{"compound": "double perovskite AgTlCs2Br6", "method": "PBEsol", "unit cell volume (Z = 4) [Å³]": 1334, "volume per atom [Å³]": 33.34}
{"compound": "rhombohedral Cd4S7", "space_group": "R3, no. 146", "method": "r2SCAN", "unit cell volume (hexagonal axes, Z = 3) [Å³]": 746.8}
{"compound": "MnTcF6", "space_group": "P42nm", "method": "r2SCAN", "unit cell volume [Å³]": 225.0, "number of formula units Z": 2}
{"compound": "SrAl2ZrO6", "space_group": "P4/mmm", "method": "PBEsol", "unit cell volume (Z = 1) [Å³]": 100.6, "volume per atom [Å³]": 10.06}
{"compound": "hexagonal Zn3Hf", "space_group": "P6_3/mmc, no. 194", "method": "PET-MAD-S 1.6 (machine-learned potential)", "unit cell volume (Z = 2) [Å³]": 124.0, "volume per atom [Å³]": 15.50}
{"compound": "LiTaS3", "space_group": "R3c", "method": "PET-OMat-S (machine-learned potential)", "unit cell volume (hexagonal axes) [Å³]": 584.9, "number of atoms in the cell": 30, "volume per atom [Å³]": 19.50}
{"compound": "tetragonal AgCuPt2", "space_group": "P4/mmm, no. 123", "method": "EAM (force field)", "unit cell volume [Å³]": 56.66, "number of atoms in the cell": 4}
{"compound": "BaPbMnTiO6", "space_group": "R3m", "method": "r2SCAN+U", "unit cell volume (hexagonal axes, Z = 3) [Å³]": 363.6}